DFT results

Formula & Space group & Functional & Result \\
\hline
Cs3La3TeS5 & #8 & DFT-PBEsol & unit cell volume (24 atoms) 795.8 Å³; volume per atom 33.16 Å³ \\
HgHfN2 & P3m1 & vdW-DF-C09 & unit cell volume 55.50 Å³; number of formula units Z 1; volume per atom 13.87 Å³ \\